Calculated properties

r2SCAN run on Ga1 Mg1 Rh2 (space group P4/mmm, no. 123) finished: principal EFG component Vzz at the Mg site = -0.38 ×10²¹ V/m², EFG asymmetry (Mg) = 0.00, unsigned quadrupole coupling constant (QCC) of Mg = 1.84 MHz, highest Mg NQR frequency = 0.553 MHz, principal EFG component Vzz at the Rh site = -1.28 ×10²¹ V/m², EFG asymmetry (Rh) = 0.06